LiTl2PS4 (Fddd); r2SCAN+rVV10; field gradient Vzz (P): -0.30 ×10²¹ V/m²; field gradient's asymmetry (P): 0.02; field gradient Vzz (S): 17.3 ×10²¹ V/m²; field gradient's asymmetry (S): 0.08; quadrupole coupling size (S): 29.0 MHz; highest NQR line (S): 14.5 MHz